TbZn3 (1 0 0) in Pnma, No. 62, top layer Zn, then Zn and, on the other side, top layer Zn, then TbZn by DFT (r2SCAN) => surface energy averaged over both terminations 1.32 J m-2, average isotropic surface stress (positive = tensile) 0.7 N/m
RbW3Cl9 in P-3, (10-10) surface, ending in 2 Cl over Cl by r²SCAN+U => surface energy averaged over both terminations 0.079 J m-2, average isotropic surface stress (positive = tensile) 0.1 N/m
Ba3Ta4O12 (3 1 0) in Im-3m, No. 229, top layer O (out of 4 O), then BaTa2O2 and, on the other side, top layer 3 O (out of 4 O), then Ba2Ta2O2 by DFT (r2SCAN) => surface energy averaged over both terminations 1.29 J m-2, average isotropic surface stress (positive = tensile) 1.5 N/m
BaCaSb4 in Pm, (001) surface, ending in half a plane of Ba over Sb by r²SCAN+rVV10 => surface energy averaged over both terminations 0.76 J m-2, average isotropic surface stress (positive = tensile) 0.3 N/m
orthorhombic perovskite NaMgF3 (0 1 0), top layer F, then Mg and, on the other side, top layer NaF, then F by DFT (r2SCAN) => surface energy averaged over both terminations 0.67 J m-2, occupied surface-state energy referenced to the valence band top 0.62 eV, average isotropic surface stress (positive = tensile) 0.6 N/m
Sr4AgZn3 in Pmm2, (010) surface, ending in Sr2Zn2 over Sr2AgZn and, on the other side, ending in Sr2AgZn over Sr2Zn2 by DFT (r2SCAN) => surface energy averaged over both terminations 0.59 J m-2, average isotropic surface stress (positive = tensile) 0.4 N/m
Ti3MoN4 in Pm-3m, (210) surface, ending in half a plane of Ti2N2 over TiMoN2 by DFT (r2SCAN) => surface energy averaged over both terminations 2.07 J m-2, average isotropic surface stress (positive = tensile) 2.1 N/m
Mn2FeGe (1 0 0) in F-43m, No. 216, top layer MnGe, then MnFe and, on the other side, top layer MnFe, then MnGe by DFT (r2SCAN) => surface energy averaged over both terminations 1.61 J m-2, average isotropic surface stress (positive = tensile) 2.6 N/m
Y7In3N2 in Cmmm, (110) surface, ending in half a plane of In over Y and, on the other side, ending in half a plane of In over Y and YN by DFT (r2SCAN) => surface energy averaged over both terminations 1.20 J m-2, average isotropic surface stress (positive = tensile) 1.5 N/m
HfFeSi2 (0 0 1) in Immm, No. 71, top layer Fe2Si4, then 2 Hf and, on the other side, top layer 2 Hf, then 2 Si by DFT (r2SCAN) => surface energy averaged over both terminations 2.08 J m-2, average isotropic surface stress (positive = tensile) 1.8 N/m
Zr5TaN6 (0 0 1) in C2/m, No. 12, top layer 3 N, then Zr2Ta and, on the other side, top layer 3 Zr, then 3 N by DFT (r2SCAN) => surface energy averaged over both terminations 2.60 J m-2, average isotropic surface stress (positive = tensile) -0.9 N/m
Zr3TiN4 in Pm-3m, (210) surface, ending in ZrTiN2 over Zr2N2 and, on the other side, ending in Zr2N2 over ZrTiN2 by DFT (r2SCAN) => surface energy averaged over both terminations 2.19 J m-2, average isotropic surface stress (positive = tensile) 1.6 N/m
TaFeCoGa (1 1 1) in F-43m, No. 216, top layer Ga, then Co and, on the other side, top layer Fe, then Ta by DFT (r2SCAN) => surface energy averaged over both terminations 2.71 J m-2, average isotropic surface stress (positive = tensile) 2.1 N/m
rutile GeO2 in P42/mnm, (210) surface, ending in O over O, Ge and O and, on the other side, ending in O over Ge by DFT (r2SCAN) => surface energy averaged over both terminations 1.36 J m-2, occupied surface-state energy referenced to the valence band top 0.60 eV, energy of the lowest unoccupied surface state below the CBM 0.11 eV, average isotropic surface stress (positive = tensile) 2.4 N/m
C12H12CdI2N6 (0 0 1) in P-1, No. 2, top layer I, then Cd and, on the other side, top layer H, then CN by r²SCAN+rVV10 => surface energy averaged over both terminations 0.25 J m-2, occupied surface-state energy referenced to the valence band top 0.36 eV, average isotropic surface stress (positive = tensile) 0.1 N/m
Li3TaO4 (1 0 0) in P2/c, No. 13, top layer half a layer of Li, then 2 O by DFT (r2SCAN) => surface energy averaged over both terminations 0.74 J m-2, average isotropic surface stress (positive = tensile) 0.4 N/m
NiSi3P3 in P21, (010) surface, ending in P over 2 P and, on the other side, ending in Si over Si and 2 Si by DFT (r2SCAN) => surface energy averaged over both terminations 0.70 J m-2, average isotropic surface stress (positive = tensile) 0.9 N/m
Bi10Se3 (0001) in R-3m, No. 166, top layer Se, then Bi and, on the other side, top layer Bi, then Bi, Bi, Bi, Bi, Bi and Bi by r²SCAN+rVV10 => surface energy averaged over both terminations 0.26 J m-2, average isotropic surface stress (positive = tensile) 0.7 N/m
HfZr3Ru4 (10-11) in R-3m, No. 166, top layer Zr, then Ru, Zr, Ru and Hf and, on the other side, top layer Ru, then Zr, Ru and Hf by DFT (r2SCAN) => surface energy averaged over both terminations 2.64 J m-2, average isotropic surface stress (positive = tensile) 2.0 N/m
VCr2Ga (0 1 0) in Ama2, No. 40, top layer 2 Ga, then VCr and, on the other side, top layer VCr, then 2 Cr by DFT (r2SCAN) => surface energy averaged over both terminations 2.21 J m-2, average isotropic surface stress (positive = tensile) 1.1 N/m
CaFe4Al8 (1 0 1) in I4/mmm, No. 139, top layer half a layer of Al, then Al and Fe2Al2 and, on the other side, top layer half a layer of Al, then CaFe2Al2 by DFT (r2SCAN) => surface energy averaged over both terminations 1.69 J m-2, average isotropic surface stress (positive = tensile) 0.4 N/m
SrPd2Ge2 in I4/mmm, (001) surface, ending in Sr over Ge and, on the other side, ending in Ge over 2 Pd by DFT (r2SCAN) => surface energy averaged over both terminations 1.00 J m-2, average isotropic surface stress (positive = tensile) 0.3 N/m
Co2Sn3Te3 (11-20) in R-3, No. 148, top layer half a layer of Te, then Sn3Te2 and, on the other side, top layer half a layer of Te, then 2 Sn by DFT (r2SCAN) => surface energy averaged over both terminations 0.92 J m-2, average isotropic surface stress (positive = tensile) 0.1 N/m
ZrCoGa in P-62m, (10-10) surface, ending in half a plane of Ga over Co and, on the other side, ending in half a plane of Ga over ZrCoGa by DFT (r2SCAN) => surface energy averaged over both terminations 2.12 J m-2, average isotropic surface stress (positive = tensile) 1.5 N/m
IrO3 in R-3c, (10-11) surface, ending in O over O and Ir and, on the other side, ending in O over Ir by DFT (r2SCAN) => surface energy averaged over both terminations 1.20 J m-2, average isotropic surface stress (positive = tensile) -0.7 N/m
Cu7Ag (1 0 1) in P4/mmm, No. 123, top layer Cu, then Cu, Cu, Cu and Ag and, on the other side, top layer Cu, then Cu, Cu and Ag by DFT (r2SCAN) => surface energy averaged over both terminations 1.63 J m-2, average isotropic surface stress (positive = tensile) 1.3 N/m
BaZnGa2Si (0 0 1) in Imm2, No. 44, top layer Ba, then Si and, on the other side, top layer Ga, then ZnGa by DFT (r2SCAN) => surface energy averaged over both terminations 0.93 J m-2, average isotropic surface stress (positive = tensile) 0.7 N/m
Ba2LaCu2CoO7 (1 0 0) in Pmmm, No. 47, top layer Ba2LaO2, then Cu2CoO5 and, on the other side, top layer Cu2CoO5, then Ba2LaO2 by DFT (r2SCAN) => surface energy averaged over both terminations 1.30 J m-2, average isotropic surface stress (positive = tensile) 1.6 N/m
BaLaPd4Sn2 (0001) in P-6m2, No. 187, top layer Pd, then Sn and, on the other side, top layer Ba, then Pd by DFT (r2SCAN) => surface energy averaged over both terminations 0.81 J m-2, average isotropic surface stress (positive = tensile) 0.0 N/m
SrHgSn in P63mc, (10-10) surface, ending in 2 Sr over HgSn and, on the other side, ending in HgSn over HgSn by DFT (r2SCAN) => surface energy averaged over both terminations 0.86 J m-2, average isotropic surface stress (positive = tensile) 0.2 N/m
LuCr4Al8 (1 1 0) in I4/mmm, No. 139, top layer 2 Cr, then 2 Al and, on the other side, top layer 2 Al, then 2 Al and LuCr2 by DFT (r2SCAN) => surface energy averaged over both terminations 1.77 J m-2, average isotropic surface stress (positive = tensile) 1.4 N/m
ScInGa2 (0 0 1) in P4/mmm, No. 123, top layer ScIn, then 2 Ga and, on the other side, top layer 2 Ga, then ScIn by DFT (r2SCAN) => surface energy averaged over both terminations 1.05 J m-2, average isotropic surface stress (positive = tensile) 2.2 N/m